DFT results

Calculations on HgAlSiSb3 (C2221) with r²SCAN+rVV10 yield a net moment of 0.00 μB/formula unit.
With r²SCAN+U, we obtain for CaNpO4 (C2/m) a net magnetic moment per f.u. of 1.00 μ_B.
Calculations on HgAu2SiTe4 (I-42m) with r²SCAN+rVV10 yield a total spin moment of 0.00 μB/formula unit.
Calculations on Cr5Al2C3 (R-3m) with BEEF-vdW (remark: other calculations of this phase find no net moment) yield a total spin moment of 3.93 μB/formula unit.
Calculations on Cu11O3 (C2/c) with r2SCAN yield a magnetic moment of 0.00 μB per formula unit.
With PBE, we obtain for Ce2Pt8Zn9 (R-3m) a total magnetic moment of 0.00 μB per formula unit.
Calculations on La2NiInO6 (P21/c) with r2SCAN (remark: the magnetic order is undecided) yield a total spin moment of 1.0 μB/formula unit.
With r²SCAN+rVV10, we obtain for LiMnGeF7 (C2) a net magnetic moment of 0.00 μB/formula unit.
With r²SCAN+U, we obtain for NaGdTi2O6 (Pmn21) (remark: the magnetic order is undecided) a total spin moment per formula unit of 7.0 μB.
With r2SCAN, we obtain for NbCoNi4 (F-43m) a net magnetic moment of 2.12 μB per formula unit.
With LAK, we obtain for HfZrTaVTe8 (P2/m) (remark: another spin order may be lower) a net magnetic moment per f.u. of 2.08 μ_B.
With PBE, we obtain for TiV2Ni3 (P-3) a total spin moment of 0.00 μB/formula unit.
With vdW-DF2, we obtain for Mn5Si3O12 (Ia-3d) a total magnetic moment of 3.0 μB per formula unit.
With vdW-DF-cx, we obtain for TiBrI2 (Ama2) (remark: doubtful: the k-mesh, or the interpolation on it, may be too coarse) a magnetic moment of 0.49 μB per formula unit.
With r2SCAN, we obtain for Ti53AgC27N27 (P1) a magnetic moment of 0.00 μB per formula unit.
Calculations on KPbBP2O8 (Cc) with r2SCAN yield a net magnetic moment of 0.00 μB/formula unit.
Calculations on La3MgZn (Cmcm) with r2SCAN yield a magnetic moment of 0.00 μB per formula unit.
With r2SCAN, we obtain for SrGa2 (P6/mmm) a magnetic moment of 0.00 μB per formula unit.
With r2SCAN, we obtain for U2Ir3Ga (P63/mmc) a magnetic moment of 3.88 μB/formula unit.
With r²SCANh, we obtain for Zn16Al16O15N16Se (Cm) a total spin moment of 0.00 μB/formula unit.
With r²SCAN+rVV10, we obtain for MgNi2F6 (P42/mnm) a M_tot of 0.00 μB per formula unit.
With MS2, we obtain for SrBiFeSnO6 (R3) (remark: not the ground state) a net magnetic moment per f.u. of 1.0 μ_B.
With r2SCAN, we obtain for V18PtSi18As17 (P4mm) a magnetic moment of 0.00 μB/formula unit.
Calculations on Ca3HfTe2Br6 (R-3m) with r²SCAN+rVV10 yield a magnetic moment of 0.00 μB/formula unit.